DFT results

r2SCAN run on TaNb3C2 (space group Pmc21) finished: volume of the conventional unit cell (12 atoms) = 168.1 Å³, volume per atom = 14.01 Å³
MS2 run on CuGa2AsSe2 (space group I-4m2) finished: volume of the conventional unit cell = 266.6 Å³, number of formula units Z = 2, volume per atom = 22.22 Å³